Ir$_2$CoNiGe$_8$ (I4/mmm)
functional: r²SCAN
volume of the unit cell: 385.8 Å³
number of atoms in the cell: 24

In$_2$NP (P$\bar{4}$m2)
functional: SCAN
unit cell volume (4 atoms): 80.62 Å³
volume per atom: 20.16 Å³

BaSrF2Br2 (P4mm)
functional: PET-MAD-S 1.6 (machine-learned potential)
unit cell volume (6 atoms): 142.3 Å³

Mn$_4$PSb$_2$As (Pm)
functional: GGA-PBEsol
unit cell volume: 120.8 Å³
number of formula units Z: 1

Y3MnO7 (Amm2)
functional: r²SCAN
unit cell volume: 540.8 Å³
number of atoms in the cell: 44

LaRh$_2$B$_2$C (I4/mmm)
functional: r²SCAN
cell volume (Z = 2): 155.7 Å³

SnMoO$_4$ (I4$_1$md)
functional: GGA-PBEsol
remark: not the ground state
unit cell volume: 281.9 Å³
number of formula units Z: 4

Sc$_2$Ge$_2$S$_5$ (P$\bar{3}$m1)
functional: rev-vdW-DF2
unit cell volume: 186.0 Å³
number of formula units Z: 1

NbICl$_3$ (Immm)
functional: r2SCAN+rVV10
unit cell volume: 566.0 Å³
number of formula units Z: 4

Al$_2$S$_2$Se (Immm)
functional: rev-vdW-DF2
volume of the unit cell: 194.9 Å³
number of atoms in the cell: 10

MgCdBeZnS$_4$ (I$\bar{4}$)
functional: PET-OMAD-S (machine-learned potential)
conventional cell volume: 316.5 Å³
number of formula units Z: 2

GaAl5 (C2/m)
functional: MACE-MPA-0 (machine-learned potential)
cell volume: 200.0 Å³
number of atoms in the cell: 12
volume per atom: 16.67 Å³